crystal & space group & case & functional & result \\
\hline
CaAl2SiO6 & Cc & Mg on Al's site, site 4a at 0.01 0.41 0.52 & r2SCAN with HSE06 band edges & emission bandwidth at 300 K for electron capture by a center of charge 0 0.67 eV \\
Ge(SeO$_{3}$)$_{2}$ & Pa-3 & F replacing O (FO), in the growth limit that most favours this defect & r2SCAN with HSE06 band edges & defect formation energy ΔH$_{D}$,q (q = +1, E$_{F}$ = E$_{V}$) -1.71 eV; defect formation energy ΔH$_{D}$,q (q = 0, E$_{F}$ = E$_{V}$) 1.00 eV; defect formation energy ΔH$_{D}$,q (q = -1, E$_{F}$ = E$_{V}$) 5.10 eV \\
Ni4Mn3Fe & I4/mmm & - & PBEsol+DMFT & largest long-lived d-shell local moment in the paramagnetic state 3.444 Bohr magnetons; largest instantaneous d-shell magnetic moment 3.618 Bohr magnetons \\
Ba2Mg12Ge7 & P-6 & - & HSE06 hybrid DFT & V/N 22.4 A^3/atom \\
CsPH & P1 & - & RS-DDH & calculated electronic band gap 3.72 eV \\
K$_{2}$Ce$_{2}$MnSe$_{6}$ & C2/m & - & r2SCAN+rVV10 & average manganese spin moment with its induced spin polarisation included 5 Bohr magnetons \\
MnFeGa$_{2}$ & I4/mmm & - & r2SCAN meta-GGA & largest local moment 3.33 Bohr magnetons; saturation magnetic polarisation J$_{s}$ 0.00 T; modulus of the electron spin polarization P(E$_{F}$) 0.00 %; lowest energy among non-FM spin configurations, referenced to FM -53 meV per magnetic atom \\
WMo$_{2}$Se$_{6}$ & P3m1 & - & r2SCAN+rVV10 & calculated V(∂E$_{g}$^dir/∂V) -1.31 eV; bulk modulus B 34.7 GPa \\